Task: estimate the r2SCAN+rVV10 result for monoclinic C9S (C2/m, monoclinic).
Answer: volume of the unit cell (Z = 4) 415.2 Å³

Q: What does r2SCAN+SOC give for BaZnGa2 (Cmcm)?
A: The volume of the unit cell (Z = 4) is 386.2 Å³ and the volume per atom is 24.14 Å³.

Q: What does r²SCAN give for Bi3InS6 (P21/m)?
A: The volume of the unit cell is 535.6 Å³, the number of atoms in the cell is 20 and the volume per atom is 26.78 Å³.

Task: estimate the r2SCAN+rVV10 result for monoclinic C6Cl10 (P2_1/c, monoclinic).
Answer: volume of the unit cell (Z = 4) 1279 Å³

Task: estimate the GGA-PBEsol result for tetragonal CaPb2SnTe4 (P4/mmm, tetragonal).
Answer: volume of the unit cell (Z = 1) 259.9 Å³

Q: What does HISS give for Rh4As4SO3 (Cm)?
A: The volume of the unit cell (Z = 2) is 341.8 Å³.

Task: estimate the GGA-PBEsol result for antifluorite Mg2Ge (Fm-3m).
Answer: volume of the unit cell (12 atoms) 258.2 Å³ and volume per atom 21.52 Å³

Task: estimate the MACE-MPA-0 (machine-learned potential) result for NaBiO2 (C2/c).
Answer: volume of the unit cell (Z = 4) 255.3 Å³

Q: What does DFT-LDA give for tetragonal CsK2OI (P4/mmm, tetragonal)?
A: The volume of the unit cell (Z = 1) is 153.0 Å³ and the volume per atom is 30.59 Å³.

Task: estimate the r²SCAN result for hexagonal Re4OsPd3 (P-6m2, hexagonal).
Answer: volume of the unit cell (Z = 1) 117.0 Å³ and volume per atom 14.63 Å³

Task: estimate the r2SCAN+rVV10 result for hexagonal InS (P6_3/mmc, hexagonal).
Answer: volume of the unit cell (Z = 4) 211.5 Å³

Task: estimate the HSE result for cubic K3YF6 (Fm-3m, cubic).
Answer: volume of the unit cell 812.8 Å³ and number of formula units Z 4

Q: What does HSEsol give for rhombohedral RbSr3Sn3Cl13 (R3, rhombohedral)?
A: The volume of the unit cell (hexagonal axes, Z = 3) is 1774 Å³.

Task: estimate the GGA-PBEsol result for tetragonal Tc5SiB2 (I4/mcm, tetragonal).
Answer: volume of the unit cell 373.4 Å³, number of formula units Z 4 and volume per atom 11.67 Å³

Q: What does GGA-PBEsol give for orthorhombic As4N6O (Pnnm, orthorhombic)?
A: The volume of the unit cell is 353.2 Å³ and the number of formula units Z is 2.

Q: What does DFT-LDA give for monoclinic HgAl2Se2 (C2/m, monoclinic)?
A: The volume of the unit cell is 258.7 Å³ and the number of formula units Z is 2.